Mg5PdAu2Sn2 in P4/mbm by r2SCAN -> reflectance (450 nm) 76 %, reflectance (550 nm) 78 %, reflectance (633 nm) 81 %, reflectance (650 nm) 82 %
ZrPd6Pt in P4/mmm by r2SCAN -> reflectance (450 nm) 60 %, reflectance (550 nm) 63 %, reflectance (633 nm) 58 %, reflectance (650 nm) 57 %
Sr3In4Ge4 in Immm by r2SCAN -> reflectance (450 nm) 58 %, reflectance (550 nm) 59 %, reflectance (633 nm) 59 %, reflectance (650 nm) 59 %
Rh3ZnGa2 in P-3m1 by r2SCAN -> reflectance (450 nm) 48 %, reflectance (550 nm) 49 %, reflectance (633 nm) 49 %, reflectance (650 nm) 49 %
zinc metal (Zn) in R-3m by r2SCAN -> reflectance (450 nm) 83 %, reflectance (550 nm) 75 %, reflectance (633 nm) 72 %, reflectance (650 nm) 71 %
MgNiCu4Zn2 in P4/mmm by r2SCAN -> reflectance (450 nm) 56 %, reflectance (550 nm) 67 %, reflectance (633 nm) 70 %, reflectance (650 nm) 70 %
Zr6C5 in C2/c by r2SCAN -> reflectance (450 nm) 44 %, reflectance (550 nm) 44 %, reflectance (633 nm) 42 %, reflectance (650 nm) 42 %
Sc2MgInC in P4/mmm by r2SCAN -> reflectance (450 nm) 41 %, reflectance (550 nm) 39 %, reflectance (633 nm) 44 %, reflectance (650 nm) 45 %
La8As3TeSe4 in R-3m by r2SCAN+rVV10 -> reflectance (450 nm) 25 %, reflectance (550 nm) 22 %, reflectance (633 nm) 13 %, reflectance (650 nm) 11 %
Ti2MoB2 in P4/mbm by r2SCAN -> reflectance (450 nm) 51 %, reflectance (550 nm) 48 %, reflectance (633 nm) 50 %, reflectance (650 nm) 52 %
Nb2Pd4Au3 in C2/m by r2SCAN -> reflectance (450 nm) 54 %, reflectance (550 nm) 53 %, reflectance (633 nm) 54 %, reflectance (650 nm) 54 %
PrFeSi in P4/nmm by r2SCAN -> reflectance (450 nm) 42 %, reflectance (550 nm) 43 %, reflectance (633 nm) 46 %, reflectance (650 nm) 47 %
neptunium monocarbide (NpC) in R-3m by r2SCAN -> reflectance (450 nm) 34 %, reflectance (550 nm) 46 %, reflectance (633 nm) 46 %, reflectance (650 nm) 45 %
LaCu2Si2 in I4/mmm by r2SCAN -> reflectance (450 nm) 47 %, reflectance (550 nm) 47 %, reflectance (633 nm) 49 %, reflectance (650 nm) 49 %
Ba5Pd2Zn5 in C2/m by r2SCAN -> reflectance (450 nm) 46 %, reflectance (550 nm) 56 %, reflectance (633 nm) 64 %, reflectance (650 nm) 64 %
Ta3RhBe8 in P3m1 by r2SCAN -> reflectance (450 nm) 53 %, reflectance (550 nm) 55 %, reflectance (633 nm) 57 %, reflectance (650 nm) 59 %
Au2InSn in Pm by r2SCAN -> reflectance (450 nm) 78 %, reflectance (550 nm) 79 %, reflectance (633 nm) 82 %, reflectance (650 nm) 82 %
Ca3Pt4Ge4 in Immm by r2SCAN -> reflectance (450 nm) 49 %, reflectance (550 nm) 53 %, reflectance (633 nm) 52 %, reflectance (650 nm) 52 %
RhPtBi4 in P21/c by r2SCAN+rVV10 -> reflectance (450 nm) 64 %, reflectance (550 nm) 65 %, reflectance (633 nm) 64 %, reflectance (650 nm) 63 %
MnRuRhAl in F-43m by r2SCAN -> reflectance (450 nm) 49 %, reflectance (550 nm) 53 %, reflectance (633 nm) 56 %, reflectance (650 nm) 57 %
PdSeS in C2/m by r2SCAN -> reflectance (450 nm) 40 %, reflectance (550 nm) 44 %, reflectance (633 nm) 45 %, reflectance (650 nm) 46 %
rock-salt praseodymium(II) oxide by r2SCAN -> reflectance (450 nm) 71 %, reflectance (550 nm) 82 %, reflectance (633 nm) 87 %, reflectance (650 nm) 88 %
MgPd4Zn2Ge in P4/mmm by r2SCAN -> reflectance (450 nm) 44 %, reflectance (550 nm) 51 %, reflectance (633 nm) 67 %, reflectance (650 nm) 69 %
Y4PtTeSe2 in P2/m by r2SCAN+rVV10 -> reflectance (450 nm) 24 %, reflectance (550 nm) 26 %, reflectance (633 nm) 27 %, reflectance (650 nm) 28 %